Calculated properties

We ran r2SCAN on BaPd3In [Imma] and found that its absorption of a small sphere in water (400 to 700 nm) is 19 μm²/μm³ and its absorption of a small sphere in water (700 to 1350 nm) is 6.8 μm²/μm³. When KCePdSe3 [P21/m] is calculated with r2SCAN+rVV10, the absorption of a small sphere in water (400 to 700 nm) is 13 μm²/μm³ and the absorption of a small sphere in water (700 to 1350 nm) is 5.7 μm²/μm³. We ran r2SCAN on tetragonal Zr3Ga2 [P4/mbm] and found that its absorption of a small sphere in water (400 to 700 nm) is 17 μm²/μm³ and its absorption of a small sphere in water (700 to 1350 nm) is 7.2 μm²/μm³. We ran r2SCAN on orthorhombic Ag5Se2S [Imm2] and found that its absorption of a small sphere in water (400 to 700 nm) is 11 μm²/μm³ and its absorption of a small sphere in water (700 to 1350 nm) is 14 μm²/μm³. When Sc2Mg2Ni [I4/mmm] is calculated with r2SCAN, the absorption of a small sphere in water (400 to 700 nm) is 19 μm²/μm³ and the absorption of a small sphere in water (700 to 1350 nm) is 5.4 μm²/μm³. We ran r2SCAN on tetragonal Mn2FeSnN [P4/mmm] and found that its absorption of a small sphere in water (400 to 700 nm) is 16 μm²/μm³ and its absorption of a small sphere in water (700 to 1350 nm) is 5.3 μm²/μm³. We ran r2SCAN on Y2FeRh2Ir2B4 [Fmmm] and found that its absorption of a small sphere in water (400 to 700 nm) is 13 μm²/μm³ and its absorption of a small sphere in water (700 to 1350 nm) is 3.8 μm²/μm³. When Sc2InAl2 [Cmmm] is calculated with r2SCAN, the absorption of a small sphere in water (400 to 700 nm) is 14 μm²/μm³ and the absorption of a small sphere in water (700 to 1350 nm) is 5.2 μm²/μm³.